Computed values

[r2SCAN] KVBr5Cl [Imm2, No. 44]: average Br nearest-neighbor distance = 2.440 Å
[r2SCAN] Zr3Zn5 [Cmcm, No. 63]: Drude plasma frequency = 2.97 eV, √⟨v_F²⟩ = 3.13 ×10⁵ m/s, figure of merit ρ0λ = 18.4 ×10⁻¹⁶ Ω m², ωp,min = 2.88 eV, largest principal plasma frequency = 3.04 eV, ρ × λ (best axis) = 17.4 ×10⁻¹⁶ Ω m²
[HSE06] Ti2CoIrAs2 [Pm, No. 6]: theoretical VBM–CBM gap = 1.39 eV
[r2SCAN] CsNdS2 [P63/mmc, No. 194] (remark: 4f moments left out): net magnetization = 0.00 μB per atom
[r2SCAN] BaCo2P2 [P3221, No. 154]: E_form = -0.62 eV per atom
[r2SCAN] IrBe [P-6m2], (0001) surface: surface energy γ = 2.63 J/m²
[r2SCAN+U+rVV10] Cs2CoBr4Cl2 [Immm, No. 71]: cesium electric field gradient (Vzz) = 0.16 ×10²¹ V/m², (Vxx − Vyy)/Vzz at the Cs site = 0.94, Cs NQCC (absolute value) = 0.013 MHz, Cs NQR frequency ν_NQR (highest line) = 0.003 MHz, cobalt electric field gradient (Vzz) = 10.2 ×10²¹ V/m², (Vxx − Vyy)/Vzz at the Co site = 0.06
[r2SCAN] FePd4Cu5 [P4/mmm, No. 123]: imaginary part of the interband dielectric function at 3 eV = 10, imaginary part of the interband dielectric function at 5 eV = 5.1
[r2SCAN+rVV10 with HSE06 band edges] RuAl(110)/YAlO3(001): electron barrier height = 3.50 eV
[r2SCAN] Ti8NiAu3 [P4/mmm, No. 123]: n(Ti 3d) per atom summed over filled states = 2.9, centroid of the occupied Ti 3d PDOS (EF = 0) = -1.49 eV, n(Ni 3d) per atom summed over filled states = 8.8, centroid of the occupied Ni 3d PDOS (EF = 0) = -2.60 eV, n(Au 5d) per atom summed over filled states = 9.6, centroid of the occupied Au 5d PDOS (EF = 0) = -5.38 eV
[PBEsol] L12 Pd3Ag, -2.25% biaxial strain in the (001) plane, other dimensions held: density of states within about 0.2 eV of the Fermi energy = 0.978 states/eV per atom, ΔE vs. the undeformed cell = 19.56 meV/atom, mean in-plane normal stress in the tension-positive convention = -9.954 GPa
[r2SCAN+U] CeNiPuO6 [P-31c, No. 163]: energy above the hull (EAH) = 100 meV/atom, calculated density = 7.46 g cm⁻³
[r2SCAN with HSE06 band edges] Zr3O3N2 [Cm, No. 8], carbon substituting for oxygen, site 2a at 0.55 0 0.01, in the growth that favours it most (remark: further charges may be stable): formation energy in the -2 charge state with the Fermi level at the valence band maximum = 7.36 eV
[r2SCAN] SrCaBiBr [R3m, No. 160]: frequency of the lowest Γ-point optical mode (negative values denote imaginary frequencies) = 47.33 cm^-1
[rVV10] CrIr3 [P63/mmc, No. 194], neutral iridium vacancy, 24-atom cell, Ir-rich (remark: doubtful: it includes the strain energy of another functional's geometry): E_f = 1.89 eV
[HSE06] KAsH [C2/m, No. 12]: theoretical Eg^dir = 1.01 eV, theoretical fundamental gap including spin–orbit effects = 0.85 eV